DFT results

We ran r²SCAN+U on CoNbO4 [C2/m] and found that its isochoric heat capacity CV at T = 50 K is 7.8 J/(mol K), its isochoric heat capacity CV at T = 100 K is 33.0 J/(mol K), its isochoric heat capacity CV at T = 200 K is 78.6 J/(mol K), its isochoric heat capacity CV at T = 298 K is 105.0 J/(mol K), its isochoric heat capacity CV at T = 600 K is 135.0 J/(mol K) and its isochoric heat capacity CV at T = 1000 K is 144.0 J/(mol K).

When orthorhombic AlRh3Zn2 [Cmmm, no. 65] is calculated with PBEsol+DMFT, the linear specific heat coefficient γ is 5.112 mJ/(mol K²).

We ran r2SCAN meta-GGA on Cu9Zn2Ge [P4/mmm] and found that its formation energy relative to the convex hull is 10 meV/atom, its cohesive energy of the solid is 3.53 eV per atom, its electronic density of states at the Fermi level N(EF) is 0.25 per eV per atom, its bare Sommerfeld coefficient is 7.1 mJ/(mol K²) and its mass density is 8.90 g/cm³.

We ran r2SCAN meta-GGA on orthorhombic AgBaGa2In [Imm2, no. 44] and found that its formation energy relative to the convex hull is 31 meV/atom, its cohesive energy of the solid is 3.02 eV per atom, its electronic density of states at the Fermi level N(EF) is 0.39 per eV per atom, its bare Sommerfeld coefficient is 4.60 mJ/(mol K²) and its mass density is 6.74 g/cm³.

When hexagonal IrPd2Sc3Sn3 [P-62m, no. 189] is calculated with r2SCAN meta-GGA, the formation energy relative to the convex hull is 0.0 meV/atom, the cohesive energy of the solid is 5.02 eV per atom, the electronic density of states at the Fermi level N(EF) is 0.35 per eV per atom, the bare Sommerfeld coefficient is 7.47 mJ/(mol K²), the mass density is 8.56 g/cm³ and the ΔHf (incl. SOC) is -0.883 eV per atom.

We ran r2SCAN meta-GGA on hexagonal Al3PtY10 [P63/mmc, no. 194] and found that its formation energy relative to the convex hull is 2 meV/atom, its cohesive energy of the solid is 4.55 eV per atom, its electronic density of states at the Fermi level N(EF) is 0.74 per eV per atom, its bare Sommerfeld coefficient is 24.4 mJ/(mol K²), its mass density is 4.93 g/cm³ and its ΔHf (incl. SOC) is -0.433 eV per atom.

When hexagonal AlHgSe [P-6m2, no. 187] is calculated with r²SCAN+rVV10, the formation energy relative to the convex hull is 96 meV/atom, the cohesive energy of the solid is 2.85 eV per atom, the electronic density of states at the Fermi level N(EF) is 0.05 per eV per atom, the bare Sommerfeld coefficient is 0.33 mJ/(mol K²), the mass density is 6.30 g/cm³ and the ΔHf (incl. SOC) is -0.457 eV per atom.

We ran PET-OMAD-S (machine-learned potential) on cubic AgLaSn [F-43m, no. 216] and found that its lowest zone-center optical phonon frequency (negative if imaginary) is 116.0 1/cm, its average linear CTE at room temperature is 18.09 ppm/°C, its overall Grueneisen parameter (T = 300 K) is 2.420, its heat capacity at constant pressure (300 K) is 76.26 J/(mol K) and its absolute entropy at 298.15 K is 141.87 J/(mol K).

We ran r2SCAN meta-GGA on PbGe(PO4)2 [C2/c] and found that its isochoric heat capacity CV at T = 50 K is 36 J/(mol K), its isochoric heat capacity CV at T = 100 K is 80 J/(mol K), its isochoric heat capacity CV at T = 200 K is 151 J/(mol K), its isochoric heat capacity CV at T = 298 K is 196 J/(mol K), its isochoric heat capacity CV at T = 600 K is 258 J/(mol K) and its isochoric heat capacity CV at T = 1000 K is 282 J/(mol K).

We ran PBEsol+DMFT on trigonal Mn2W7 [P-3m1, no. 164] and found that its linear specific heat coefficient γ is 63.792 mJ/(mol K²).

We ran PBEsol+DMFT on AlCo [Pnma] and found that its linear specific heat coefficient γ is 6.786 mJ/(mol K²).

We ran PET-MAD, harmonic, on a structure that the potential relaxed and DFT didn't on tetragonal Ba2O3 [I41/amd, no. 141] and found that its MLIP ratio of the top to the bottom of the first phonon gap (1 if gapless) is 2.53, its EZP (ML potential) is 41.1 meV/atom and its vibrational contribution to the entropy at T = 298 K (ML potential) is 160.5 J/(mol K).

When cubic Fe4ScZr [F-43m, no. 216] is calculated with r²SCAN, harmonic, at constant volume, the lattice specific heat at 298 K in the harmonic approximation (r2SCAN) is 137.4 J/(mol K).

When orthorhombic Cu4Sc2Si4Zr [Immm, no. 71] is calculated with r2SCAN meta-GGA, the formation energy relative to the convex hull is 0.0 meV/atom, the cohesive energy of the solid is 5.02 eV per atom, the electronic density of states at the Fermi level N(EF) is 0.29 per eV per atom, the bare Sommerfeld coefficient is 7.5 mJ/(mol K²) and the mass density is 5.58 g/cm³.

When orthorhombic Se8VW3 [Pmm2, no. 25] (-1.5% biaxial strain in the (010) plane) is calculated with PBEsol+DMFT, the linear specific heat coefficient γ is 8.18 mJ/(mol K²).

We ran ab initio molecular dynamics (r²SCAN, at a learned potential's melting point) on trigonal PtSc3Zn2 [P-3m1, no. 164] and found that its AIMD enthalpy change on melting is 120.6 kJ/mol, its volume change on melting is 7.2 %, its volume per atom of the crystalline phase at the predicted melting temperature (DFT-MD) is 19.24 Å³/atom, its AIMD liquid density at the calculated melting point is 6.18 g/cm³, its mean atomic D_liq at the calculated Tm (ab initio MD) is 1.2 10⁻⁵ cm²/s and its electronic DOS at EF of the melt from ab initio molecular dynamics at the calculated melting temperature is 0.82 per eV and atom.